Calculated properties

* SrTiN2, slab cut parallel to the (100) plane, around 10 angstroms thick, outermost titanium swapped out for hafnium: GGA-PBEsol conduction band minimum below the vacuum level 1.99 eV
* (100)-oriented monoclinic Cs3NpO4(OH)2·3H2O surface [C2/c], a half-occupied layer of CsO termination above H, from the bulk band edges: HSE06 conduction band minimum below the vacuum level 2.27 eV
* rhombohedral Ba3Mn2O8 (barium hypomanganate) [R-3m], (10-11) surface, a half-occupied layer of Ba termination above Ba and O, from the bulk band edges: r²SCAN+U conduction band minimum below the vacuum level 1.51 eV
* (21-32)-oriented trigonal Ca2MgO3 surface [P-3m1], Ca2MgO3 termination above Ca2MgO3, from the bulk band edges: HSE06 conduction band minimum below the vacuum level -0.57 eV
* (110)-oriented tetragonal SnGe3 surface [I-42d], hydrogen-terminated film, 4.2 Å thick: r²SCAN+D3(BJ)+SOC conduction band minimum below the vacuum level 3.08 eV
* (110)-oriented monoclinic Y2MoO6 surface [C2/c], a half-occupied layer of O termination above O, O, Mo, 2 O, Y, a half-occupied layer of O and Y, from the bulk band edges: HSE06 conduction band minimum below the vacuum level 5.41 eV
* (111)-oriented cubic distrontium silicide surface [Fm-3m], Sr termination above Si, from the bulk band edges: r²SCAN conduction band minimum below the vacuum level 1.87 eV
* BiAsS3 [Pnma], (010) surface, 3.8 Å film: HSE06 conduction band minimum below the vacuum level 3.13 eV